{"compound": "WBrCl3", "space_group": "P-1", "method": "r2SCAN+U+rVV10", "volume [Å³ per atom]": 25.9}
{"compound": "GePbTm3", "space_group": "No. 221", "method": "GGA-PBEsol", "formation energy [eV per atom]": -0.36}
{"compound": "LiNbO3-type ZnTiO3", "space_group": "R3c", "method": "r²SCAN", "highest phonon frequency [cm-1]": 791, "highest longitudinal phonon frequency at gamma [cm-1]": 791, "mean phonon frequency [cm-1]": 354, "Debye temperature of the mean phonon frequency [K]": 680, "widest phonon gap [cm-1]": 105, "zero point energy [meV/atom]": 65.9}
{"compound": "cadmium oxide", "space_group": "No. 176", "measured": "CdO (phase not stated): refractive index 2.49 (lithium light); CdO (rock salt): refractive index 2.49", "method": "r2SCAN shifted to the HSE06 gap", "refractive index at 589 nm (across c)": 2.23, "refractive index at 589 nm (along c)": 2.08}
{"compound": "InNi2Pt9", "space_group": "No. 123", "method": "r²SCAN", "formation energy [eV per atom]": -0.19}
{"compound": "cesium tetrafluoromanganate(II)", "space_group": "No. 139", "method": "r2SCAN+U", "remark": "without LO-TO splitting", "highest zone-center phonon frequency [cm⁻¹]": 336}
{"compound": "PtSc3Si2Zn3", "space_group": "No. 189", "method": "r²SCAN", "states at the Fermi level per eV per atom of its element (Sc 3d)": 0.66, "states at the Fermi level per eV per atom of its element (Pt 5d)": 0.10, "states at the Fermi level per eV per atom of its element (Zn 3d)": 0.012, "states at the Fermi level per eV per atom of its element (Si 3p)": 0.16}
{"compound": "MgCoSi2O6", "space_group": "Pbca", "method": "r2SCAN+U", "quadrupole coupling size (Co) [MHz]": 91.0, "highest NQR line (Co) [MHz]": 19.4}